DFT results

Ti₅TaO₁₂ (C2/m, #12) by r2SCAN+U => cell volume V (Z = 2) 386.6 Å³, volume per atom 10.74 Å³
Y₄RhTe₂Se (P2/m, #10) by r2SCAN+rVV10 => cell volume V 213.0 Å³, number of formula units Z 1, volume per atom 26.62 Å³
MoP2Se2 (P63/mmc) by r2SCAN+D4 => cell volume 208.4 Å³, number of atoms in the cell 10
HfTa₃Se₈ (I4̄2m, #121) by PBEsol => unit cell volume (24 atoms) 514.5 Å³